Calculated properties

r²SCAN+rVV10 gives K2TcI6 (P21/c) a calculated lowest direct bandgap of 1.35 eV and a calculated band gap including spin-orbit coupling of 1.07 eV.